## SiO2(101) (I-42d)/SeO2(100)
r2SCAN+rVV10 results
smallest cross-interface atomic separation: 1.65 Å

## SiO2(100) (I-42d)/Ba4As2O(001)
r2SCAN+rVV10 results
smallest cross-interface atomic separation: 2.32 Å

## Ag3Sn(100)/tetragonal HfO2(101)
r2SCAN+rVV10 results
smallest cross-interface atomic separation: 2.41 Å
interface dipole Δ: 0.07 eV

## Ni3S2(01-12)/HfRu(110)
r2SCAN+rVV10 results
smallest cross-interface atomic separation: 2.36 Å

## TiN(100)/ZnSb2O6(100)
r2SCAN+rVV10 results
smallest cross-interface atomic separation: 1.70 Å
interface dipole Δ: -3.41 eV

## In(001)/hexagonal GaN(10-10)
r2SCAN+rVV10 results
smallest cross-interface atomic separation: 2.23 Å
interface dipole Δ: -0.534 eV

## Ta6S(100)/cubic HfO2(110)
r2SCAN+rVV10 results
smallest cross-interface atomic separation: 2.02 Å
interface dipole Δ: 2.09 eV

## R3m NiS(10-11) on Fm-3m CoSi2(111)
r2SCAN+rVV10 results
smallest cross-interface atomic separation: 2.20 Å

## YB2(10-11)/TiNb3O6(11-20)
r2SCAN+rVV10 results
smallest cross-interface atomic separation: 1.48 Å
interface dipole Δ: -1.32 eV

## Pt2B(0001)/MgO(100), lattice match 2
r2SCAN+rVV10 results
smallest cross-interface atomic separation: 2.44 Å
interface dipole Δ: 1.70 eV

## ThGe(100)/PbS(100)
r2SCAN+rVV10 results
smallest cross-interface atomic separation: 2.80 Å

## TaO2(100)/hexagonal CuAlO2(11-20)
r2SCAN+rVV10 results
smallest cross-interface atomic separation: 1.72 Å
interface dipole Δ: 1.34 eV

## Nb(110)/Ag2GeO3(011)
r2SCAN+rVV10 results
smallest cross-interface atomic separation: 2.03 Å
interface dipole Δ: -0.275 eV

## Pd(100)/LaSeF(10-10)
r2SCAN+rVV10 results
smallest cross-interface atomic separation: 2.28 Å
interface dipole Δ: 0.685 eV

## P63/mmc Nd(0001) on Fm-3m BaS(100)
r2SCAN+rVV10 results
smallest cross-interface atomic separation: 2.85 Å
interface dipole Δ: 1.21 eV

## I4/mmm Ba2ZrO4(110) on P3221 SiO2(10-10)
r2SCAN+rVV10 results
smallest cross-interface atomic separation: 1.62 Å

## ZrSi2(010)/Zr3GeO8(001)
r2SCAN+rVV10 results
smallest cross-interface atomic separation: 2.14 Å

## P4/nmm Ba2OTe(001) on P41212 SiO2(100), fit 3
r2SCAN+rVV10 results
smallest cross-interface atomic separation: 2.37 Å

## Ta3B2(111)/Bi2GeO5(110)
r2SCAN+rVV10 results
smallest cross-interface atomic separation: 1.90 Å
interface dipole Δ: 1.24 eV

## NiSb(0001)/PtIn2(111)
r2SCAN+rVV10 results
smallest cross-interface atomic separation: 2.53 Å
contact potential across the interface: 0.344 eV

## La2BiO2(101)/PbSe(110)
r2SCAN+rVV10 results
smallest cross-interface atomic separation: 2.37 Å

## TmAu(110)/GaAsO4(01-12)
r2SCAN+rVV10 results
smallest cross-interface atomic separation: 2.05 Å

## F-43m ZnTe(100) on F-43m AlSb(100), fit 2
r2SCAN+rVV10 results
min. cross-interface atomic distance: 2.58 Å

## MgAu(111)/hexagonal BN(0001)
r2SCAN+rVV10 results
smallest cross-interface atomic separation: 3.14 Å
interface dipole Δ: 0.72 eV

## MgAg(100)/Cu3TaTe4(100)
r2SCAN+rVV10 results
smallest cross-interface atomic separation: 2.66 Å
interface dipole Δ: 0.59 eV

## Rh(110)/Ta3N5(001), lattice match 2
r2SCAN+rVV10 results
smallest cross-interface atomic separation: 1.97 Å
interface dipole Δ: 0.773 eV

## ZrN(100)/YCuS2(100)
r2SCAN+rVV10 results
smallest cross-interface atomic separation: 2.66 Å
interface dipole Δ: -1.69 eV

## Re(0001)/Pr2O2Se(0001)
r2SCAN+rVV10 results
smallest cross-interface atomic separation: 2.20 Å
interface dipole Δ: 2.21 eV

## Zn2SnO4(001) [spinel (100)]/SnF3(100)
r2SCAN+rVV10 results
smallest cross-interface atomic separation: 1.97 Å

## ThN(100)/InGaAs2(001) [zincblende (100)]
r2SCAN+rVV10 results
smallest cross-interface atomic separation: 2.28 Å
interface dipole Δ: -2.06 eV

## I-42d SiO2(001) on R3m InSe(0001)
r2SCAN+rVV10 results
smallest cross-interface atomic separation: 2.10 Å

## P63/mmc Zr(10-10) on I4/mcm CsN3(101)
r2SCAN+rVV10 results
smallest cross-interface atomic separation: 2.09 Å
interface dipole Δ: 2.23 eV